Simulation summary

Compound & Space group & Method & Result \\
\hline
CuAu$_5$ & Cmmm & r²SCAN+rVV10 & cell volume 196.0 Å³; number of formula units Z 2 \\
C$_7$H$_6$K$_3$N$_3$O$_4$PbS$_3$ & P2$_1$/m & r²SCAN+rVV10 & unit cell volume (54 atoms) 842.9 Å³ \\
V$_3$Mo$_2$Ru & Cmmm & PBEsol & unit cell volume (Z = 4) 328.7 Å³ \\
In$_2$GaSbAs$_2$ & Imm2 & PBEsol & volume of the unit cell 339.3 Å³; number of atoms in the cell 12 \\
Zn2LaBiO6 & R-3 & HSE06 & cell volume V (hexagonal axes, Z = 3) 426.4 Å³ \\
lorándite TlAsS$_2$ & - & HSE06 & volume of the unit cell 908.8 Å³; number of formula units Z 8 \\
Nb2MoGeSi5 & Cm & PBE & unit cell volume 265.8 Å³; number of formula units Z 2 \\
SrLa2Se2F4 & I4/mmm & vdW-DF2 & volume of the unit cell (18 atoms) 370.4 Å³ \\
NaLiCd$_3$O$_4$ & Cm & PBEsol & unit-cell volume 251.4 Å³; number of formula units Z 2; volume per atom 13.97 Å³ \\
TiTaZnC & R3m & SevenNet-0 (machine-learned potential) & volume of the conventional unit cell (hexagonal axes, Z = 3) 170.8 Å³; volume per atom 14.24 Å³ \\
InBr$_3$ & R-3c & r2SCAN & cell volume V (hexagonal axes, Z = 6) 714.3 Å³; volume per atom 29.76 Å³ \\
Zn$_2$SnSiAs$_3$P & P1 & BEEF-vdW & conventional cell volume 190.3 Å³; number of formula units Z 1 \\
NaCuPt$_2$O$_6$ & Cmmm & r²SCAN+U & unit cell volume 225.4 Å³; number of formula units Z 2; volume per atom 11.27 Å³ \\
Co$_2$HfSnO$_6$ & R3 & r²SCAN+U+rVV10 & unit cell volume (hexagonal axes) 342.0 Å³; number of atoms in the cell 30 \\
CrMoN2 & P-3m1 & PBE & unit cell volume 36.51 Å³; number of atoms in the cell 4 \\
TlAsSe2 & Cc & r²SCAN+rVV10 & cell volume V (Z = 4) 457.8 Å³; volume per atom 28.61 Å³ \\
Nb$_4$VRh$_5$ & P4/mmm & PBEsol & unit-cell volume 148.8 Å³; number of formula units Z 1 \\
Nb$_6$Mo$_3$O$_{18}$(SeO$_3$)$_4$(SeO$_4$)$_2$ & Cm & HSE06+D3 & cell volume V (106 atoms) 1481 Å³ \\
CuAgHgSiSeTe3 & P1 & PBEsol & unit cell volume 219.5 Å³; number of formula units Z 1 \\
LaY$_2$ScO$_6$ & Cm & PBEsol & unit cell volume 270.2 Å³; number of formula units Z 2 \\
Hf$_2$Zr$_2$Si$_7$P & C2/m & r2SCAN & unit cell volume (Z = 4) 798.2 Å³ \\
Nb$_6$CuP$_2$ & P-62m & r2SCAN & cell volume V (9 atoms) 144.1 Å³; volume per atom 16.01 Å³ \\
spinel MgIn$_2$S$_4$ & - & r²SCAN+rVV10 & conventional cell volume (56 atoms) 1247 Å³ \\
BeCuGaTe$_3$ & Cm & HSE06 & unit cell volume (Z = 2) 309.2 Å³ \\